Simulation summary

Within r2SCAN meta-GGA, SrTa2O6 (strontium metatantalate) in P4/mmm, tetragonal is found to have a dNN(Ta–O) of 1.91 Å and a dNN(Sr–O) of 2.71 Å.